First-principles data

Q: What does r2SCAN give for KBa3Bi2H in Imm2?
A: The net magnetic moment per formula unit is 0.00 μB.

Task: estimate the r2SCAN result for In2WO3 in Pmmm.
Answer: net magnetic moment per formula unit 0.00 μB

Task: estimate the r2SCAN result for molybdenum diboride in Pmmn.
Answer: net magnetic moment per formula unit 0.00 μB

Task: estimate the r2SCAN result for Hf3In2B4 in C2/m.
Answer: net magnetic moment per formula unit 0.00 μB

Q: What does PBE give for Li2MnFeAs2O8 in Pmc21 (remark: not the ground state)?
A: The net magnetic moment per formula unit is 9.00 μB.

Q: What does rev-vdW-DF2 give for Sr2TeI2 in P-3m1?
A: The net magnetic moment per formula unit is 0.00 μB.

Task: estimate the r2SCAN+U result for Co3ZrO5 in P63mc (remark: the magnetic order is undecided).
Answer: net magnetic moment per formula unit 0.00 μB

Q: What does r2SCAN+rVV10 give for TaOCl3 in P21/m?
A: The net magnetic moment per formula unit is 0.00 μB.